Computed values

Compound; Symmetry; Case; Theory; Remark; S (900 K, doping 1e+18 cm⁻³) [μV K⁻¹]; S (900 K, doping 1e+19 cm⁻³) [μV K⁻¹]; S (900 K, doping 1e+20 cm⁻³) [μV K⁻¹]; S (900 K, doping 1e+21 cm⁻³) [μV K⁻¹]
Sn₂Cd₂Sb₃P; C2; holes; r2SCAN+SOC; The undoped crystal's own electrons and holes change the coefficient by 10 μV/K or more up to 10¹⁸ per cm³ at 300 K, up to 10¹⁹ at 600 K and up to 10²⁰ at 900 K, and the second set's often at heavier doping and lower temperature too. Those values, of which some even have their sign reversed, hang on the gap, and on giving electrons and holes the same relaxation time. r2SCAN usually makes a gap too narrow. HSE06 gives these bands a gap of 0.26 eV; -63; 69; 198; 89
cesium pertechnetate; Pnma; holes; HSE06+SOC; The holes are so heavy that they may hop rather than move in bands, which the calculation assumes; 910; 712; 514; 316
HgCu₂GeTeSe₃; Cm; holes; r2SCAN+SOC; The undoped crystal's own electrons and holes change the coefficient by 10 μV/K or more up to 10¹⁹ per cm³ at 300 K, up to 10²⁰ at 600 K and up to 10²⁰ at 900 K, and the second set's often at heavier doping and lower temperature too. Those values, of which some even have their sign reversed, hang on the overlap, and on giving electrons and holes the same relaxation time. r2SCAN can close a real gap. HSE06 gives these bands a gap of 0.38 eV; -53; -40; 89; 137
Nd2HgO4; C2/m; holes; r2SCAN+SOC; -; 833; 635; 437; 238